First-principles data

Calculations on ordered In0.8Ga0.2N (I-4) with PET-OMat-S (machine-learned potential) yield a bulk modulus of 127 GPa.
Calculations on Rh2CuIn (Fm-3m) with r²SCAN yield a bulk modulus of 187 GPa.
With r²SCAN, we obtain for Ta3MnFe8 (R3m) a bulk modulus of 188 GPa.
Calculations on Hf3Ga2N (P4132) with r²SCAN yield a bulk modulus of 161 GPa.
Calculations on K3InSb2 (P21/c) with r²SCAN+rVV10 yield a bulk modulus of 22 GPa.
Calculations on MnCr2S4 (C2/m) with r²SCAN yield a bulk modulus of 71 GPa.
Calculations on Ta5Ru6Ge (Immm) with r²SCAN yield a bulk modulus of 267 GPa.
With r²SCAN+U, we obtain for AgFe2OF5 (Pmma) a bulk modulus of 81 GPa.
With r²SCAN, we obtain for Mg2ZnBeTe4 (I-4) a bulk modulus of 45 GPa.
With r²SCAN+rVV10, we obtain for MnMo6Te6 (C2/m) a bulk modulus of 39 GPa.
With r²SCAN, we obtain for CaLa4Mg2 (R-3m) a bulk modulus of 28 GPa.
Calculations on ordered Y4Sn0.5Ge2.5 (I-4) with r²SCAN yield a bulk modulus of 69 GPa.
Calculations on Ba4Zr4Al14Te (P2/m) with PBEsol yield a bulk modulus of 34 GPa.
With r²SCAN+rVV10, we obtain for SrTe3 (P-421m) a bulk modulus of 33 GPa.
With r²SCAN, we obtain for NaPtGaO4 (Imma) a bulk modulus of 157 GPa.
Calculations on SnNbSe2 (P-6m2) with r²SCAN yield a bulk modulus of 65 GPa.
Calculations on Nb6VW2 (C2/m) with r²SCAN yield a bulk modulus of 199 GPa.
Calculations on K2RbTlI4 (P2/m) with PBEsol yield a bulk modulus of 13 GPa.
Calculations on NiW2S4F2 (P-3m1) with r²SCAN yield a bulk modulus of 43 GPa.
With r²SCAN, we obtain for Y3MgIr3Zn2 (Amm2) a bulk modulus of 113 GPa.
With r²SCAN+rVV10, we obtain for InSb2Te4 (R-3m) a bulk modulus of 34 GPa.
Calculations on delafossite LuAgO2 (R-3m) with r²SCAN yield a bulk modulus of 123 GPa.
Calculations on Al3S4 (Cmmm) with PET-MAD-S 1.6 (machine-learned potential) yield a bulk modulus of 74 GPa.
Calculations on YRh2 (Fd-3m) with r²SCAN yield a bulk modulus of 167 GPa.
With HSE06, we obtain for RbK4F5 (C2/m) a bulk modulus of 30 GPa.
Calculations on Rh2ZnIn (Fm-3m) with r²SCAN yield a bulk modulus of 183 GPa.
With r²SCAN+rVV10, we obtain for GdZrSb (I4/mmm) a bulk modulus of 85 GPa.
Calculations on LaNiAl11 (C2/m) with r²SCAN yield a bulk modulus of 89 GPa.
Calculations on Cr8Ru (I4/mmm) with r²SCAN yield a bulk modulus of 129 GPa.
Calculations on Cu4GaTe5 (R3m) with r²SCAN+rVV10 yield a bulk modulus of 61 GPa.
With r²SCAN, we obtain for ScTiRu2 (P4/mmm) a bulk modulus of 187 GPa.
Calculations on Sr2IrGe (Amm2) with r²SCAN yield a bulk modulus of 47 GPa.